DFT results

r²SCAN+U+rVV10 gives NaFe<sub>3</sub>Cl<sub>9</sub> [Cc] an enthalpy of formation of -1.15 eV/atom. RPA@r²SCAN gives LiZnSeCl [R3m] an enthalpy of formation of -1.41 eV/atom. r2SCAN gives C14 Laves phase KAu<sub>2</sub> an enthalpy of formation of -0.34 eV/atom. r2SCAN predicts that LiAlW<sub>4</sub>Si<sub>7</sub>N<sub>16</sub> [R-3m] has an enthalpy of formation of -1.14 eV/atom. revPBE+D3 predicts that calomel (HgCl) has an enthalpy of formation of -0.63 eV/atom. Measurements on it find a formation enthalpy of -265.5 kJ/mol for Hg2Cl2 (298 K). PBEsol gives BaMnZnF<sub>6</sub> [P312] an enthalpy of formation of -2.77 eV/atom. r2SCAN predicts that Co<sub>3</sub>Ga [Fm-3m] has an enthalpy of formation of -0.08 eV/atom. r2SCAN predicts that NaGa3O2F6 [P-3m1] has an enthalpy of formation of -2.67 eV/atom.